Computed values

- Y2Cu3Ga2 [C2/m]: r2SCAN average volume per atom 18 Å³/atom
- FrSc(CO3)2 [C2/c]: r2SCAN average volume per atom 15 Å³/atom